Calculated properties

r²SCAN+U gives farringtonite-type MgCo2P2O8 a C46 of 1.1 GPa.